r2SCAN+rVV10 gives Sb2TeSe5 in Cmcm a mass per unit volume of 5.01 g/cm³.
DFT-r2SCAN predicts that Ba2(AsO4)F in P4/nmm has a mass per unit volume of 4.28 g/cm³, an energy above the lowest-energy combination of other phases of 182 meV atom⁻¹ and a cohesive energy Ec of 5.05 eV atom⁻¹.
DFT-r2SCAN predicts that Ni6GaO8 in Fm-3m has a mass per unit volume of 5.42 g/cm³, an energy above the lowest-energy combination of other phases of 134 meV atom⁻¹, a cohesive energy Ec of 4.76 eV atom⁻¹ and a N(EF) of 0.47 per eV per atom.
r2SCAN+rVV10 gives Gd2GeAt2 in P-3m1 a mass per unit volume of 7.72 g/cm³ and a heat of formation with spin-orbit effects included of -1.156 eV atom⁻¹.
r2SCAN+rVV10 gives a-SiZrGeOx (Si:Zr:Ge = 61:21:18) (remark: a learned potential made the glass) a dens. of 3.09 g/cm³.
DFT-r2SCAN gives ScTa6Ge in Pmmn a mass per unit volume of 13.59 g/cm³, an energy above the lowest-energy combination of other phases of 44 meV atom⁻¹, a cohesive energy Ec of 7.17 eV atom⁻¹ and a N(EF) of 1.02 per eV per atom.
r2SCAN+rVV10 gives Ta2Ir2InSb in P-4m2 a mass per unit volume of 13.86 g/cm³, an energy above the lowest-energy combination of other phases of -34 meV atom⁻¹ and a cohesive energy Ec of 6.75 eV atom⁻¹.
r2SCAN+U predicts that Sr2TiTaO6 in P-1 has a mass per unit volume of 6.52 g/cm³.
r2SCAN+rVV10 gives MnNbTe in F-43m a mass per unit volume of 8.75 g/cm³, an energy above the lowest-energy combination of other phases of 259 meV atom⁻¹ and a cohesive energy Ec of 4.37 eV atom⁻¹.
DFT-r2SCAN predicts that CuAu3H in P4/nmm has a mass per unit volume of 15.99 g/cm³ and a N(EF) of 0.217 per eV per atom.
DFT-r2SCAN predicts that PbSi3 in P-4m2 has a mass per unit volume of 4.981 g/cm³, a mean nearest-neighbour distance of 2.458 Å, a cell parameter a of 4.068 Å, a unit-cell parameter c of 5.871 Å and a mean Pb-site bond distance (CN = 4) of 2.622 Å.
DFT-r2SCAN gives V6Mo5Rh in Immm a mass per unit volume of 8.70 g/cm³, an energy above the lowest-energy combination of other phases of -4 meV atom⁻¹, a cohesive energy Ec of 5.35 eV atom⁻¹ and a N(EF) of 0.54 per eV per atom.